* film of cubic ZnSe(110) on hexagonal Si$_{3}$N$_{4}$(10$\bar{1}$0): r2SCAN+rVV10 W$_{sep}$ 1.12 J m-2, minimum interfacial distance 1.99 angstrom, potential step due to the interface dipole -0.52 eV
* Ti12ZnIn3 [P4/mmm]: DFT-r2SCAN In 5p PDOS per atom integrated over occupied states 2.9, DOS-weighted average of E − E$_{F}$ over occupied In 5p states -2.45 eV